Calculated properties

Ba2Pd7 in R-3m / r²SCAN / permittivity at 633 nm (ε1): -0.10 / permittivity at 633 nm (ε2): 19
TmNi4P2 in P42/mnm / r²SCAN / permittivity at 633 nm (ε1): -3.6 / permittivity at 633 nm (ε2): 14
TbZrSb in I4/mmm / r2SCAN+rVV10 / permittivity at 633 nm (ε1): 3.2 / permittivity at 633 nm (ε2): 14
Sr2AuSi3 in Fmmm / r²SCAN / permittivity at 633 nm (ε1): 13 / permittivity at 633 nm (ε2): 14
Zr6ZnC4 in Cmcm / r²SCAN / permittivity at 633 nm (ε1): 5.7 / permittivity at 633 nm (ε2): 14
BaSrIn in I4mm / r²SCAN / permittivity at 633 nm (ε1): -5.6 / permittivity at 633 nm (ε2): 8.5
Mg2AlSi in P21/m / r²SCAN / permittivity at 633 nm (ε1): 3.9 / permittivity at 633 nm (ε2): 40
Pt2FeAl in Pmmn / r²SCAN / permittivity at 633 nm (ε1): -2.0 / permittivity at 633 nm (ε2): 24
ZrPd4Au3 in I4/mmm / r²SCAN / permittivity at 633 nm (ε1): 4.4 / permittivity at 633 nm (ε2): 32
LaMg2Au4Al in R-3m / r²SCAN / permittivity at 633 nm (ε1): -11 / permittivity at 633 nm (ε2): 19
Sc2HfP3 in C2/m / r²SCAN / permittivity at 633 nm (ε1): 7.3 / permittivity at 633 nm (ε2): 8.3
SrLa3O4Se3 in Amm2 / r²SCAN / permittivity at 633 nm (ε1): 0.25 / permittivity at 633 nm (ε2): 2.4
rock-salt EuSe in Fm-3m / r2SCAN+rVV10 / permittivity at 633 nm (ε1): 4.1 / permittivity at 633 nm (ε2): 2.2
LaYCu2GeSi in P3m1 / r²SCAN / permittivity at 633 nm (ε1): -3.5 / permittivity at 633 nm (ε2): 14
BaRhIrZn in R3m / r²SCAN / permittivity at 633 nm (ε1): 3.1 / permittivity at 633 nm (ε2): 16
Mg4Pd3Pt in R-3m / r²SCAN / permittivity at 633 nm (ε1): -11 / permittivity at 633 nm (ε2): 10
Hf2Rh5Ir in Pbam / r²SCAN / permittivity at 633 nm (ε1): -11 / permittivity at 633 nm (ε2): 22
Sc6Ir7Ga16 in Fm-3m / r²SCAN / permittivity at 633 nm (ε1): 1.1 / permittivity at 633 nm (ε2): 18
BaSr2In in Immm / r²SCAN / permittivity at 633 nm (ε1): -4.4 / permittivity at 633 nm (ε2): 7.8
La2RuInC in P4/mmm / r²SCAN / permittivity at 633 nm (ε1): -5.5 / permittivity at 633 nm (ε2): 18
Sc3RuRh2Si3 in Amm2 / r²SCAN / permittivity at 633 nm (ε1): 3.6 / permittivity at 633 nm (ε2): 14
Ca2LaCu6 in P6/mmm / r²SCAN / permittivity at 633 nm (ε1): -9.8 / permittivity at 633 nm (ε2): 10
Nb4CoNi in I422 / r²SCAN / permittivity at 633 nm (ε1): -6.3 / permittivity at 633 nm (ε2): 29
BiPt2Te3 in P-3m1 / r2SCAN+rVV10 / permittivity at 633 nm (ε1): -2.5 / permittivity at 633 nm (ε2): 21
Fe4Rh in I4/mmm / r²SCAN / permittivity at 633 nm (ε1): 2.6 / permittivity at 633 nm (ε2): 22
Zr5Si3Bi in P63/mcm / r²SCAN / permittivity at 633 nm (ε1): 0.06 / permittivity at 633 nm (ε2): 23
CaIn2Bi3 in C2/c / r2SCAN+rVV10 / permittivity at 633 nm (ε1): -20 / permittivity at 633 nm (ε2): 21
hexagonal BaVSe3 / r²SCAN / permittivity at 633 nm (ε1): 6.8 / permittivity at 633 nm (ε2): 3.4
purple plague (AuAl2) / r²SCAN / permittivity at 633 nm (ε1): -5.5 / permittivity at 633 nm (ε2): 2.1
HfAgZn11 in C2/m / r²SCAN / permittivity at 633 nm (ε1): 0.69 / permittivity at 633 nm (ε2): 27
PtCuAg in P3m1 / r²SCAN / permittivity at 633 nm (ε1): -11 / permittivity at 633 nm (ε2): 15
Sn4SbTeSe2 in P2/m / r2SCAN+rVV10 / permittivity at 633 nm (ε1): -12 / permittivity at 633 nm (ε2): 39